DFT results

1. Ag5ZnF8 [I-4]: r2SCAN E_VBM − E_VBM(opposite spin) 0.27 eV, CBM offset between the two spin channels 0.71 eV